tetragonal Cd3MgSe4 (I-42m, tetragonal) by r²SCAN+rVV10 => magnetic moment 0.00 μB per formula unit
BaCaH4 (Pmc21) by DFT (r2SCAN) => magnetic moment 0.00 μB/formula unit
tetragonal Pb3Mn4Sc4Si (I4mm, tetragonal) by DFT (r2SCAN) (remark: another spin order may be lower) => total spin moment 15.28 μB/formula unit
tetragonal Ni4HoAs2 (P4_2/mnm, tetragonal) by DFT (r2SCAN) (remark: 4f moments left out) => net magnetisation 0.00 μB per formula unit
monoclinic PaTlCl5 (C2/c, monoclinic) by r²SCAN+rVV10 => total magnetic moment 0.00 μB/formula unit
monoclinic MoTiHf2O8 (C2/m, monoclinic) by DFT-PBEsol (remark: another spin order may be lower) => net magnetisation per formula unit 2.00 μB
orthorhombic BiCaNaO4 (Pnma, orthorhombic) by hybrid DFT (HSE06) => net magnetisation 0.00 μB per formula unit
RaCdSiTe4 (Ama2) by r²SCAN+rVV10 => magnetic moment 0.00 μB/formula unit
hexagonal MgLaPTe (P6_3mc, hexagonal) by DFT (r2SCAN) => net magnetic moment 0.00 μB per formula unit
Cd2Ga2Se5 (P21) by r²SCAN+rVV10 => total spin moment 0.00 μB per formula unit
trigonal Cr2V3Sr5O15 (P-3m1, trigonal) by DFT (r2SCAN) (remark: another spin order may be lower) => net magnetisation per formula unit 1.0 μB
tetragonal SnMgY (I4/mmm, tetragonal) by DFT (r2SCAN) => total spin moment 0.00 μB/formula unit
hexagonal Co12Zr2B7 (P-6, hexagonal) by DFT (r2SCAN) => net moment per formula unit 0.00 μB
orthorhombic InY3Se6 (Cmc2_1, orthorhombic) by r²SCAN+rVV10 => net magnetisation per formula unit 0.00 μB
Gd3Te4 (C2/m) by DFT (r2SCAN) => net magnetic moment 0.00 μB/formula unit
cubic NiN2O6 (Pa-3, cubic) by DFT-PBE => magnetic moment per formula unit 2.00 μB
monoclinic Ag3As11 (Cm, monoclinic) by DFT (r2SCAN) => total spin moment 0.00 μB per formula unit
Ba2Rh2Sn (Immm) by DFT (r2SCAN) => total magnetic moment 0.00 μB/formula unit
tetragonal ZnTi (P4/mmm, tetragonal) by DFT (r2SCAN) => net magnetic moment 0.00 μB per formula unit
tetragonal SnPd2Ti2 (P4/mbm, tetragonal) by DFT (r2SCAN) (remark: the magnetic order is undecided) => magnetic moment per formula unit 0.2 μB
tetragonal In3Zr (I4/mmm, tetragonal) by DFT (r2SCAN) => net moment per formula unit 0.00 μB
cubic TiC2O6 (Pa-3, cubic) by r²SCAN+rVV10 => net magnetic moment 0.00 μB/formula unit
cubic RaGe2Te5 (Fd-3m, cubic) by r²SCAN+rVV10 => total spin moment 0.00 μB per formula unit
monoclinic TiZr2Pb3O12 (Pc, monoclinic) by r²SCAN+rVV10 => net moment per formula unit 0.00 μB
monoclinic Co3IrPd (P2/m, monoclinic) by DFT-PBEsol (remark: doubtful; another spin order may be lower) => net magnetic moment 5.82 μB per formula unit
monoclinic CoMo2W2 (Cm, monoclinic) by hybrid DFT (HSE06) (remark: another spin order may be lower) => net moment per formula unit 2.42 μB
CuAlSn2P4 (I-4) by r²SCAN+rVV10 => total magnetic moment 0.00 μB per formula unit
hexagonal Ir3ScB4 (P6_3/m, hexagonal) by DFT (r2SCAN) => net magnetic moment 0.00 μB per formula unit
Sm2CN2O2 (P-3m1) by DFT-PBEsol (remark: other calculations of this phase find no net moment) => total magnetic moment 10.00 μB per formula unit
rhombohedral Sn12CdTe10S3 (R3, rhombohedral) by DFT (r2SCAN) => net moment 0.00 μB/formula unit
monoclinic Ni3Zn2SbO8 (C2/m, monoclinic) by hybrid DFT (HSE06) => total spin moment per formula unit 0.00 μB
trigonal Pt2Ti4C2N (P-3m1, trigonal) by DFT-PBEsol => total magnetic moment 0.00 μB per formula unit